Calculations on tetragonal Ag5AuBa8 (space group I-4) with r2SCAN meta-GGA yield a partial DOS of Ba 5d states at E_F per eV and Ba atom of 1.23, a partial DOS of Ag 4d states at E_F per eV and Ag atom of 0.038 and a partial DOS of Au 5d states at E_F per eV and Au atom of 0.049.